| crystal | symmetry | method | result |
|---|---|---|---|
| Ti3Co2Pd | #123 | r2SCAN | electrons per atom (filled shells, Ti 3d) 2.9; band centre from the Fermi level (filled shells, Ti 3d) -2.16 eV; electrons per atom (filled shells, Co 3d) 7.8; band centre from the Fermi level (filled shells, Co 3d) -2.62 eV; electrons per atom (filled shells, Pd 4d) 9.2; band centre from the Fermi level (filled shells, Pd 4d) -3.90 eV |
| Rb7Th2P6Se21 | P-1 | r2SCAN+rVV10 | electrons per atom (filled shells, Se 4p) 4.6; band centre from the valence band top (filled shells, Se 4p) -2.07 eV |
| Hf(HPO3)2 | #164 | r2SCAN+rVV10 | electrons per atom (filled shells, Hf 5d) 1.7; band centre from the valence band top (filled shells, Hf 5d) -3.99 eV; electrons per atom (filled shells, H 1s) 1.0; band centre from the valence band top (filled shells, H 1s) -3.73 eV; electrons per atom (filled shells, P 3p) 1.4; band centre from the valence band top (filled shells, P 3p) -5.29 eV |
| K3Hg11 | #71 | r2SCAN | electrons per atom (filled shells, K 3p) 6.0; band centre from the Fermi level (filled shells, K 3p) -15.35 eV; electrons per atom (filled shells, Hg 5d) 10; band centre from the Fermi level (filled shells, Hg 5d) -7.42 eV |
| TbCoGe | #62 | r2SCAN | electrons per atom (filled shells, Ge 4p) 3.1; band centre from the Fermi level (filled shells, Ge 4p) -2.86 eV |
| HfRhPdSn | #216 | r2SCAN | electrons per atom (filled shells, Hf 5d) 2.8; band centre from the Fermi level (filled shells, Hf 5d) -3.25 eV; electrons per atom (filled shells, Rh 4d) 8.4; band centre from the Fermi level (filled shells, Rh 4d) -2.81 eV; electrons per atom (filled shells, Pd 4d) 9.3; band centre from the Fermi level (filled shells, Pd 4d) -3.93 eV |
| Ta3VRu | C2/m | r2SCAN | electrons per atom (filled shells, Ta 5d) 4.0; band centre from the Fermi level (filled shells, Ta 5d) -2.30 eV; electrons per atom (filled shells, V 3d) 3.9; band centre from the Fermi level (filled shells, V 3d) -1.51 eV; electrons per atom (filled shells, Ru 4d) 7.3; band centre from the Fermi level (filled shells, Ru 4d) -3.17 eV |
| Cr2Ni5Rh | #71 | r2SCAN | electrons per atom (filled shells, Cr 3d) 5.1; band centre from the Fermi level (filled shells, Cr 3d) -2.22 eV; electrons per atom (filled shells, Ni 3d) 8.8; band centre from the Fermi level (filled shells, Ni 3d) -2.15 eV; electrons per atom (filled shells, Rh 4d) 8.3; band centre from the Fermi level (filled shells, Rh 4d) -3.34 eV |
| Hf2TiFe2Pd2As4 | #6 | r2SCAN | electrons per atom (filled shells, Hf 5d) 3.1; band centre from the Fermi level (filled shells, Hf 5d) -3.22 eV; electrons per atom (filled shells, Ti 3d) 3.0; band centre from the Fermi level (filled shells, Ti 3d) -2.28 eV; electrons per atom (filled shells, Fe 3d) 6.8; band centre from the Fermi level (filled shells, Fe 3d) -2.78 eV |
| Pd2CuAg6 | #12 | r2SCAN | electrons per atom (filled shells, Pd 4d) 9.5; band centre from the Fermi level (filled shells, Pd 4d) -2.15 eV; electrons per atom (filled shells, Cu 3d) 9.9; band centre from the Fermi level (filled shells, Cu 3d) -2.37 eV; electrons per atom (filled shells, Ag 4d) 9.9; band centre from the Fermi level (filled shells, Ag 4d) -4.73 eV |
| NiCl2·4H2O | #14 | r2SCAN+U+rVV10 | electrons per atom (filled shells, Ni 3d) 8.2; band centre from the valence band top (filled shells, Ni 3d) -2.13 eV; electrons per atom (filled shells, O 2p) 5.0; band centre from the valence band top (filled shells, O 2p) -4.33 eV; electrons per atom (filled shells, H 1s) 0.4; band centre from the valence band top (filled shells, H 1s) -7.02 eV |
| NH4HCO2 | Pc | r2SCAN+rVV10 | electrons per atom (filled shells, C 2p) 2.0; band centre from the valence band top (filled shells, C 2p) -5.46 eV; electrons per atom (filled shells, H 1s) 0.5; band centre from the valence band top (filled shells, H 1s) -6.56 eV; electrons per atom (filled shells, O 2p) 4.7; band centre from the valence band top (filled shells, O 2p) -2.47 eV |
| Mg8IrAg2 | #12 | r2SCAN | electrons per atom (filled shells, Ir 5d) 8.8; band centre from the Fermi level (filled shells, Ir 5d) -2.28 eV; electrons per atom (filled shells, Ag 4d) 9.9; band centre from the Fermi level (filled shells, Ag 4d) -5.47 eV |
| Ti2NiAl | #139 | r2SCAN | electrons per atom (filled shells, Ti 3d) 2.9; band centre from the Fermi level (filled shells, Ti 3d) -1.51 eV; electrons per atom (filled shells, Ni 3d) 8.9; band centre from the Fermi level (filled shells, Ni 3d) -2.35 eV; electrons per atom (filled shells, Al 3p) 2.7; band centre from the Fermi level (filled shells, Al 3p) -2.96 eV |
| Zr6SiAs2 | #189 | r2SCAN | electrons per atom (filled shells, Zr 4d) 3.2; band centre from the Fermi level (filled shells, Zr 4d) -2.08 eV; electrons per atom (filled shells, Si 3p) 2.9; band centre from the Fermi level (filled shells, Si 3p) -3.18 eV; electrons per atom (filled shells, As 4s) 1.5; band centre from the Fermi level (filled shells, As 4s) -11.98 eV |
| La4Sb2AsS | P2/m | r2SCAN+rVV10 | electrons per atom (filled shells, La 5d) 2.0; electrons per atom (filled shells, La 4f) 0.2; band centre from the Fermi level (filled shells, La 4f) -1.97 eV; electrons per atom (filled shells, Sb 5s) 1.5; band centre from the Fermi level (filled shells, Sb 5s) -8.97 eV; electrons per atom (filled shells, Sb 5p) 3.7 |